First-principles data

formula & symmetry & method & result \\
\hline
SrCuAsF7 & Pc, #7 & r2SCAN & cell volume V (40 atoms) 557.6 Å³ \\
titanium tungsten niobium silicide TiW2NbSi4 & Pmm2, #25 & PBEsol & cell volume V 117.5 Å³; number of formula units Z 1 \\
Zn4Se3Te & I-42m, #121 & SevenNet-l3i5 (machine-learned potential) & cell volume V 400.4 Å³; number of formula units Z 2 \\
Cd5S2Se2Te & P-1, #2 & r2SCAN & cell volume V (10 atoms) 230.4 Å³ \\